- Ba$_5$In$_5$Sn [P$\bar{6}$m2]: r²SCAN first-neighbor distance r(In–In) 2.98 Å, minimum barium–indium bond distance d$_{min}$ 3.50 Å, minimum barium–tin bond distance d$_{min}$ 3.65 Å
- CrSBr (001) deposited on MgCl$_2$ (0001): r2SCAN+rVV10 with HSE06 band edges valence band step from MgCl$_2$ to CrSBr 1.99 eV, conduction band step from MgCl$_2$ to CrSBr -3.28 eV
- HfNi$_4$Cd [F$\bar{4}$3m]: HSE (remark: without LO-TO splitting) highest optical phonon frequency at Γ 353 cm^-1
- ordered BeGeAs$_{1.5}$P$_{0.5}$ [C2], (110)-oriented surface, top layer a half layer of As, then Be, As and Ge, from the bulk band edges: HSE surface ionization energy 4.79 eV
- CaLa$_2$Al$_2$ [Cmmm]: r²SCAN E$_{hull}$ 66 meV per atom, energy of cohesion 3.74 eV/atom, theoretical density 3.79 g/cm³
- largely disordered NiY gate on amorphous ZrO$_2$, interfacial oxygen 7 nm⁻²: r2SCAN with HSE06 band edges (remark: a learned potential made the glass; doubtful) φ$_{Bp}$ 4.326 eV
- NiF2 [Pbcn]: r2SCAN+U G 46.8 GPa, modulus of elasticity 124 GPa, Poisson ratio (ν) 0.33, theoretical density 4.89 g/cm³, K 117 GPa, universal elastic anisotropy (A$_U$) 0.63; vs expt.: NiF2 (P42/mnm): density = 4.72 g/cm³ (pycnometry in benzene), bulk modulus = 119 GPa; NiF2 (rutile, P42/mnm): shear modulus = 45.9 GPa (300 K, Hill average from single-crystal elastic constants, ultrasonic pulse), Poisson's ratio = 0.331 (300 K, Hill average from single-crystal elastic constants, ultrasonic pulse)
- CsSrZnCl$_5$ [C2/c]: HSE computed band-gap energy 6.19 eV
- LiAc2AgO4 [P21], (11-1) surface: r²SCAN γ$_{surf}$ 0.74 J/m²
- Sn3AsP2 [I4/mmm]: r²SCAN volume 22.2 Å³ per atom
- Y5NiCu4 [P4/mmm]: r²SCAN interband ε$_2$ at 0.5 eV 57, interband ε$_2$ at 0.75 eV 44, interband ε$_2$ at 1 eV 25, interband ε$_2$ at 1.25 eV 14, interband ε$_2$ at 1.5 eV 7.4, interband ε$_2$ at 2 eV 6.5
- CdSnGeSbP [P1], (101)-oriented surface: r²SCAN γ$_{surf}$ 0.46 J/m²